{"compound": "monoclinic sodium chromium fluoride Na3CrF5", "space_group": "Cm, monoclinic", "method": "r2SCANh", "total spin moment [μB per formula unit]": 0.00}